r²SCAN predicts that a neutral Hf vacancy in Hf5Si4 (space group P41212) (site 4a at 0.17 0.17 0, Hf-rich) has a formation energy of 3.08 eV. HSE predicts that negative charge carriers (e⁻) in TbO(OH) (space group P2_1/m) has a highest power factor over relaxation time (300 K) of 2.8 ×10¹⁰ W/(m K² s), a highest power factor over relaxation time (600 K) of 8.0 ×10¹⁰ W/(m K² s) and a highest power factor over relaxation time (900 K) of 22 ×10¹⁰ W/(m K² s). r2SCAN with HSE06 band edges gives a substitutional silicon impurity at the zinc site in ZnInGaO4 (space group R3m) (in the growth limit that most favours this defect) (remark: further charges may be stable) a formation energy with Fermi level in mid gap of -2.14 eV. r²SCAN predicts that YAu3Al (space group P2_1/m) has a plasma frequency of 4.21 eV, a rms Fermi velocity of 6.10 ×10⁵ m/s, a resistivity times mean free path of 18.2 ×10⁻¹⁶ Ω m², a lowest plasma frequency of 3.46 eV, a highest plasma frequency of 4.65 eV and a resistivity times mean free path along best axis of 14.8 ×10⁻¹⁶ Ω m². r2SCAN+rVV10 predicts that C13H11CuN3O5S (space group P1) has an electrons per atom (filled shells, N 2p) of 3.0, a band centre from the valence band top (filled shells, N 2p) of -5.84 eV, an electrons per atom (filled shells, H 1s) of 0.7, a band centre from the valence band top (filled shells, H 1s) of -6.22 eV, an electrons per atom (filled shells, S 3p) of 2.7 and a band centre from the valence band top (filled shells, S 3p) of -5.21 eV. r²SCAN gives rock-salt PbTe (space group Fm-3m) a density of 7.96 g/cm³, an energy above competing phases of -297 meV/atom and a cohesive energy of 3.05 eV/atom. When it is measured, the density is 8.164 g/cm³ (rock salt) and the cohesive energy is 465 kJ/mol (heats of formation). GGA-PBEsol predicts that MoVTe4 (space group P-6m2) (remark: doubtful: it includes the strain energy of another functional's geometry) has a formation energy of -0.24 eV per atom. OFR2 predicts that beta-Nb2C (pressure: 3 GPa) has a calculated band gap of 0.00 eV. In the lab, NbC0.5 (alloy, orthorhombic) at ambient pressure shows a band gap of 0 eV (a metal, no gap). r²SCAN gives CaRuRhGe2 (space group I-4m2) an interband ε2 (0.5 eV) of 22, an interband ε2 (0.75 eV) of 15, an interband ε2 (1 eV) of 16, an interband ε2 (1.25 eV) of 17, an interband ε2 (1.5 eV) of 18 and an interband ε2 (2 eV) of 17. HSE06 + spin-orbit coupling gives p-type transport in NH4La(SO4)2 (space group P2_1/m) (remark: The holes are so heavy that they may hop rather than move in bands, which the calculation assumes) a Seebeck coefficient at 900 K (doping 1e+18 per cm³) of 887 μV/K, a Seebeck coefficient at 900 K (doping 1e+19 per cm³) of 689 μV/K, a Seebeck coefficient at 900 K (doping 1e+20 per cm³) of 490 μV/K and a Seebeck coefficient at 900 K (doping 1e+21 per cm³) of 293 μV/K. GGA-PBEsol gives NiPtAl4 (space group P4/mmm) a volume of 16.0 Å³ per atom. r²SCAN gives LaNi2Al3 (space group Cmcm) a reflectance (450 nm) of 50 %, a reflectance (550 nm) of 54 %, a reflectance (633 nm) of 48 % and a reflectance (650 nm) of 48 %. r²SCAN predicts that HfTi2ZnN (space group P4/mmm) has a states at the Fermi level per eV per atom of its element (Hf 5d) of 0.62, a states at the Fermi level per eV per atom of its element (Ti 3d) of 0.89, a states at the Fermi level per eV per atom of its element (Zn 3d) of 0.020 and a states at the Fermi level per eV per atom of its element (N 2p) of 0.035. r2SCAN+rVV10 with HSE06 band edges predicts that a phosphorus vacancy in chalcopyrite CdSnP2 has a zero phonon line (electron capture at charge +1) of 0.68 eV, a relaxation energy (electron capture at charge +1) of 0.19 eV, a mean phonon energy (electron capture at charge +1) of 22 meV, a lower bound on the Huang Rhys factor (electron capture at charge +1) of 8.4, a classical barrier to nonradiative capture (electron capture at charge +1) of 0.33 eV and an emission peak if radiative (electron capture at charge +1) of 0.49 eV. r²SCAN gives AgBSSe (space group I2_12_12_1) a mean electronic relative permittivity of 7.663 and a long-wavelength refractive index (mean over directions) of 2.768. r2SCAN and r2SCAN+rVV10 gives MoO2F2 (space group Cmcm) a highest polar longitudinal frequency of 1018 cm-1. HSE06 + spin-orbit coupling gives the junction between InGaAs (In content 81.25%) and Hg0.0625Zn0.125Mg0.8125Se on a (110) In0.8125Ga0.1875As substrate (remark: this method failed a lab check: barrier for electrons) an electron barrier from the first layer into the second of 0.951 eV. G0W0@r2SCAN predicts that TiGeF6 (space group P213) (start: r²SCAN) has a least direct gap by G0W0 from r2SCAN of 7.49 eV and an excess of the least direct gap over the band gap by G0W0 from r2SCAN of 0.10 eV. r2SCAN + spin-orbit coupling predicts that Co14NiPt (space group Amm2) has a magnetic anisotropy constant of 1.05 MJ/m³, a magnetic anisotropy energy of 0.077 meV per magnetic atom, a magnetic anisotropy field of 1.5 T, a magnetic hardness parameter of 0.66, a bound on the energy product of 608 kJ/m³ and a spin magnetisation of 1.75 T. r²SCAN gives Cu5Au (space group Cm) a resistivity times mean free path along worst axis of 9.09 ×10⁻¹⁶ Ω m². r2SCAN+U gives CaTiV(PO4)3 (space group Cc) a bulk modulus of 136 GPa. r2SCAN+rVV10 gives NaBa3O2 (space group Cmcm) a cohesive energy of 4.09 eV/atom and a density of 3.05 g/cm³. r²SCAN predicts that Pd15AgBi4 (space group P4/mmm) has an interband ε2 (0.5 eV) of 63, an interband ε2 (0.75 eV) of 55, an interband ε2 (1 eV) of 47, an interband ε2 (1.25 eV) of 43, an interband ε2 (1.5 eV) of 39 and an interband ε2 (2 eV) of 35. r²SCAN gives the (001) surface of Zr2TiPd4As4 (space group Pm) (ending in As over Pd, Pd, As and Ti) a work function of 5.14 eV.